formula, space group, theory, result
Hf2AuN, P63/mmc, r²SCAN, volume of the unit cell (8 atoms) 126.8 Å³
PbO2, I41/amd, LDA, volume of the unit cell 186.0 Å³; number of formula units Z 4
Ba7PbCl16, Pm, r²SCAN+rVV10, volume of the unit cell 684.7 Å³; number of formula units Z 1
double perovskite Sr2YNbO6, -, RPBE, volume of the unit cell (20 atoms) 294.8 Å³
Ge5SSe2Te2, Imm2, revPBE, volume of the unit cell (20 atoms) 526.1 Å³
Mg3CdCu2, P4/mmm, optB88-vdW, volume of the unit cell (6 atoms) 103.6 Å³
SrCd2N2, P-3m1, PET-MAD-S 1.6 (machine-learned potential), volume of the unit cell 82.78 Å³; number of formula units Z 1
TaVNbRu, P4mm, optB88-vdW, volume of the unit cell (4 atoms) 63.55 Å³; volume per atom 15.89 Å³
La4PtO8, C2/m, r²SCAN+U+rVV10, volume of the unit cell (Z = 2) 429.0 Å³
Li2CrCl4, C2/m, r²SCAN+U, volume of the unit cell 277.9 Å³; number of atoms in the cell 14
CuSc5Se4, I4/m, r²SCAN, volume of the unit cell 402.8 Å³; number of formula units Z 2
K5BaSrSb3, I-4m2, PBEsol, volume of the unit cell (Z = 2) 836.5 Å³
Rb2Co2PtTe6, P-31m, r²SCAN, volume of the unit cell 340.6 Å³; number of atoms in the cell 11
LaFe2P2, I4/mmm, PBEsol, volume of the unit cell (Z = 2) 152.8 Å³
TiZr3Pd2, P4mm, PBEsol, volume of the unit cell (6 atoms) 110.8 Å³
K2NaBi, P63/mmc, BEEF-vdW, volume of the unit cell 338.0 Å³; number of atoms in the cell 8